At the r²SCAN level, LaAu2Al4Ge (P4/nmm, no. 129) shows a per-atom electron population of the occupied La(5d) states of 2.2, a centre of gravity of the occupied La 5d states with respect to the Fermi energy of -2.79 eV, a per-atom electron population of the occupied La(4f) states of 0.2, a centre of gravity of the occupied La 4f states with respect to the Fermi energy of -1.79 eV, a per-atom electron population of the occupied Au(5d) states of 9.5 and a centre of gravity of the occupied Au 5d states with respect to the Fermi energy of -6.34 eV.
According to r²SCAN, Ta4InC3 (P63/mmc) has a per-atom electron population of the occupied Ta(5d) states of 3.8, a centre of gravity of the occupied Ta 5d states with respect to the Fermi energy of -4.34 eV, a per-atom electron population of the occupied In(5s) states of 1.1, a centre of gravity of the occupied In 5s states with respect to the Fermi energy of -6.57 eV, a per-atom electron population of the occupied In(5p) states of 2.2 and a centre of gravity of the occupied In 5p states with respect to the Fermi energy of -4.03 eV.
According to r²SCAN, La6Au2CO (P21/c, no. 14) has a per-atom electron population of the occupied La(5d) states of 2.0, a centre of gravity of the occupied La 5d states with respect to the Fermi energy of -1.82 eV, a per-atom electron population of the occupied La(4f) states of 0.2, a centre of gravity of the occupied La 4f states with respect to the Fermi energy of -2.01 eV, a per-atom electron population of the occupied Au(5d) states of 9.5 and a centre of gravity of the occupied Au 5d states with respect to the Fermi energy of -4.85 eV.
At the r²SCAN level, Na6MgF8 (Fm-3m, no. 225) shows a per-atom electron population of the occupied F(2p) states of 5.8 and a barycentre of the filled part of the F 2p band referenced to the valence band edge E_v of -0.67 eV.
At the r²SCAN level, Ba3Zn3Al (Cmcm, no. 63) shows a per-atom electron population of the occupied Ba(5p) states of 6.0, a centre of gravity of the occupied Ba 5p states with respect to the Fermi energy of -14.21 eV, a per-atom electron population of the occupied Zn(3d) states of 10, a centre of gravity of the occupied Zn 3d states with respect to the Fermi energy of -7.34 eV, a per-atom electron population of the occupied Al(3p) states of 3.7 and a centre of gravity of the occupied Al 3p states with respect to the Fermi energy of -1.67 eV.
At the r2SCAN+rVV10 level, Cs2Ag2BaI6 (C2/m, no. 12) shows a per-atom electron population of the occupied Cs(5p) states of 6.0, a barycentre of the filled part of the Cs 5p band referenced to the valence band edge E_v of -7.73 eV, a per-atom electron population of the occupied Ag(4d) states of 9.9, a barycentre of the filled part of the Ag 4d band referenced to the valence band edge E_v of -2.88 eV, a per-atom electron population of the occupied Ba(5p) states of 6.0 and a barycentre of the filled part of the Ba 5p band referenced to the valence band edge E_v of -12.57 eV.
At the r²SCAN level, CuCr2S4 (Fd-3m) shows a per-atom electron population of the occupied Cu(3d) states of 9.6, a centre of gravity of the occupied Cu 3d states with respect to the Fermi energy of -2.31 eV, a per-atom electron population of the occupied Cr(3d) states of 4.7, a centre of gravity of the occupied Cr 3d states with respect to the Fermi energy of -2.28 eV, a per-atom electron population of the occupied S(3p) states of 4.7 and a centre of gravity of the occupied S 3p states with respect to the Fermi energy of -3.37 eV.
According to r2SCAN+U, Fe4GeO8 (C2/m, no. 12) has a per-atom electron population of the occupied Fe(3d) states of 5.7, a barycentre of the filled part of the Fe 3d band referenced to the valence band edge E_v of -5.44 eV, a per-atom electron population of the occupied Ge(4s) states of 0.6, a barycentre of the filled part of the Ge 4s band referenced to the valence band edge E_v of -7.85 eV, a per-atom electron population of the occupied Ge(4p) states of 0.9 and a barycentre of the filled part of the Ge 4p band referenced to the valence band edge E_v of -4.73 eV.
According to r²SCAN, HoNiSn (Pnma, no. 62) has a per-atom electron population of the occupied Ho(5d) states of 2.2, a centre of gravity of the occupied Ho 5d states with respect to the Fermi energy of -2.41 eV, a per-atom electron population of the occupied Ni(3d) states of 8.9, a centre of gravity of the occupied Ni 3d states with respect to the Fermi energy of -1.72 eV, a per-atom electron population of the occupied Sn(5s) states of 1.3 and a centre of gravity of the occupied Sn 5s states with respect to the Fermi energy of -7.92 eV.
At the r²SCAN level, Nb6FeSn2 (P-62m, no. 189) shows a per-atom electron population of the occupied Sn(5p) states of 2.8 and a centre of gravity of the occupied Sn 5p states with respect to the Fermi energy of -3.25 eV.
According to r2SCAN+rVV10, C4H6N4O (P21/c, no. 14) has a per-atom electron population of the occupied N(2p) states of 3.9 and a barycentre of the filled part of the N 2p band referenced to the valence band edge E_v of -5.36 eV.
According to r2SCAN+rVV10, La2SbP (P4/mmm, no. 123) has a per-atom electron population of the occupied La(5d) states of 1.9, a per-atom electron population of the occupied La(4f) states of 0.2, a centre of gravity of the occupied La 4f states with respect to the Fermi energy of -1.16 eV, a per-atom electron population of the occupied Sb(5s) states of 1.5, a centre of gravity of the occupied Sb 5s states with respect to the Fermi energy of -8.47 eV and a per-atom electron population of the occupied Sb(5p) states of 3.8.
According to r²SCAN, Bi2GeO5 (Cmc21, no. 36) has a per-atom electron population of the occupied Bi(6s) states of 1.8, a barycentre of the filled part of the Bi 6s band referenced to the valence band edge E_v of -7.92 eV, a per-atom electron population of the occupied Bi(6p) states of 1.3, a barycentre of the filled part of the Bi 6p band referenced to the valence band edge E_v of -3.41 eV, a per-atom electron population of the occupied Ge(4s) states of 0.5 and a barycentre of the filled part of the Ge 4s band referenced to the valence band edge E_v of -7.58 eV.
At the r2SCAN+rVV10 level, C4H8N4O2 (P-1) shows a per-atom electron population of the occupied C(2p) states of 2.3, a barycentre of the filled part of the C 2p band referenced to the valence band edge E_v of -6.03 eV, a per-atom electron population of the occupied H(1s) states of 0.5, a barycentre of the filled part of the H 1s band referenced to the valence band edge E_v of -7.58 eV, a per-atom electron population of the occupied O(2p) states of 4.9 and a barycentre of the filled part of the O 2p band referenced to the valence band edge E_v of -4.10 eV.
At the r²SCAN level, Sr2Rh4Ga3Sn (P-4m2, no. 115) shows a per-atom electron population of the occupied Sn(5s) states of 1.4, a centre of gravity of the occupied Sn 5s states with respect to the Fermi energy of -7.91 eV, a per-atom electron population of the occupied Sn(5p) states of 2.6 and a centre of gravity of the occupied Sn 5p states with respect to the Fermi energy of -3.37 eV.
At the r²SCAN level, Ca6AgGa5 (Cmmm) shows a per-atom electron population of the occupied Ag(4d) states of 9.9, a centre of gravity of the occupied Ag 4d states with respect to the Fermi energy of -4.87 eV, a per-atom electron population of the occupied Ga(4s) states of 1.6, a centre of gravity of the occupied Ga 4s states with respect to the Fermi energy of -5.83 eV, a per-atom electron population of the occupied Ga(4p) states of 2.8 and a centre of gravity of the occupied Ga 4p states with respect to the Fermi energy of -1.44 eV.
According to r²SCAN, La2ScIn3 (P4/mmm, no. 123) has a per-atom electron population of the occupied In(5s) states of 1.2, a centre of gravity of the occupied In 5s states with respect to the Fermi energy of -5.56 eV, a per-atom electron population of the occupied In(5p) states of 2.1 and a centre of gravity of the occupied In 5p states with respect to the Fermi energy of -1.91 eV.
According to r²SCAN, LaSc2In3 (P4/mmm, no. 123) has a per-atom electron population of the occupied La(5d) states of 2.3, a centre of gravity of the occupied La 5d states with respect to the Fermi energy of -1.77 eV, a per-atom electron population of the occupied La(4f) states of 0.2, a centre of gravity of the occupied La 4f states with respect to the Fermi energy of -0.99 eV, a per-atom electron population of the occupied Sc(3d) states of 1.8 and a centre of gravity of the occupied Sc 3d states with respect to the Fermi energy of -1.66 eV.
According to r2SCAN+rVV10, C8H10FN3O5 (P21) has a per-atom electron population of the occupied C(2p) states of 2.4, a barycentre of the filled part of the C 2p band referenced to the valence band edge E_v of -5.51 eV, a per-atom electron population of the occupied H(1s) states of 0.6, a barycentre of the filled part of the H 1s band referenced to the valence band edge E_v of -5.47 eV, a per-atom electron population of the occupied O(2p) states of 4.7 and a barycentre of the filled part of the O 2p band referenced to the valence band edge E_v of -3.20 eV.
According to r2SCAN+U+rVV10, Cs3Cr2Br9 (P63/mmc) has a per-atom electron population of the occupied Cs(5p) states of 6.0, a barycentre of the filled part of the Cs 5p band referenced to the valence band edge E_v of -6.56 eV, a per-atom electron population of the occupied Cr(3d) states of 4.6, a barycentre of the filled part of the Cr 3d band referenced to the valence band edge E_v of -2.08 eV, a per-atom electron population of the occupied Br(4p) states of 5.5 and a barycentre of the filled part of the Br 4p band referenced to the valence band edge E_v of -1.54 eV.
At the r²SCAN level, K4(O2)6Cl (Im-3) shows a per-atom electron population of the occupied K(3p) states of 6.0, a barycentre of the filled part of the K 3p band referenced to the valence band edge E_v of -13.06 eV, a per-atom electron population of the occupied Cl(3p) states of 5.8, a barycentre of the filled part of the Cl 3p band referenced to the valence band edge E_v of -1.66 eV, a per-atom electron population of the occupied O(2p) states of 4.0 and a barycentre of the filled part of the O 2p band referenced to the valence band edge E_v of -5.14 eV.
According to r2SCAN+rVV10, CeBrCl3 (C2/m) has a per-atom electron population of the occupied Ce(5d) states of 1.9, a per-atom electron population of the occupied Ce(4f) states of 1.0, a barycentre of the filled part of the Ce 4f band referenced to the valence band edge E_v of -1.27 eV, a per-atom electron population of the occupied Br(4p) states of 5.2, a barycentre of the filled part of the Br 4p band referenced to the valence band edge E_v of -1.32 eV and a per-atom electron population of the occupied Cl(3p) states of 5.3.
According to r2SCAN+rVV10, C6H10O5 (C2, no. 5) has a per-atom electron population of the occupied C(2p) states of 2.5, a barycentre of the filled part of the C 2p band referenced to the valence band edge E_v of -5.15 eV, a per-atom electron population of the occupied H(1s) states of 0.6, a barycentre of the filled part of the H 1s band referenced to the valence band edge E_v of -5.20 eV, a per-atom electron population of the occupied O(2p) states of 4.6 and a barycentre of the filled part of the O 2p band referenced to the valence band edge E_v of -3.95 eV.
According to r2SCAN+U, La2MgCrO6 (C2/m, no. 12) has a per-atom electron population of the occupied O(2p) states of 4.9 and a barycentre of the filled part of the O 2p band referenced to the valence band edge E_v of -2.62 eV.